First-principles data

With r²SCAN, we obtain for Ti4SnC2P (space group P-6m2) a real permittivity ε′ at 633 nm of 2.2 and an Im(ε) at 633 nm of 19.
With r2SCAN with HSE06 band edges, we obtain for O on Sb's site in MgTa2Ir3Sb3 (space group Cc) (site 4a at 0.27 0.42 0.75, in the growth that favours it most) (remark: further charges may be stable) an energy of defect formation with the Fermi level at the gap centre of 6.00 eV.
With r²SCAN, we obtain for Ca3Ag6In5 (space group Immm) a minimum silver–indium bond distance d_min of 2.78 Å and a minimum calcium–silver bond distance d_min of 3.20 Å.
Calculations on AgBiO(AsO4) (space group C2/c) with r²SCAN yield a CIE 1976 lightness of 40, a CIELAB red-green coordinate a* of 2, a color parameter b* of -4 and a C* (CIELAB color) of 4.
With r2SCAN+rVV10, we obtain for Y3InTe6 (space group Cmc2_1) a Vzz at the In nucleus of -5.75 ×10²¹ V/m², an EFG asymmetry parameter η at the In site of 0.88, an abs(CQ) for In of 107 MHz and an In NQR frequency ν_NQR (highest line) of 16.7 MHz.
Calculations on C8H8N4S (space group P-1) with r2SCAN+rVV10 yield a C24 of 1.0 GPa, a C25 of 1.8 GPa, a C26 of 2.8 GPa, a C34 of -3.3 GPa, a C35 of -9.2 GPa and a C36 of -0.9 GPa.
With r2SCAN+rVV10 shifted to the HSE06 gap, we obtain for Na6GeI8 (space group Fm-3m) a static refractive index n(0) of 2.01, a high-frequency relative permittivity of 4.06, a n(589 nm) of 2.11, an Abbe's number of 14, a direct absorption edge (α = 1 μm⁻¹) of 3.79 eV and a calculated optical absorption onset relative to Eg of 0.19 eV.
With r²SCAN, we obtain for Sc6MnIn2 (space group P-62m) a calculated E_gap of 0.00 eV.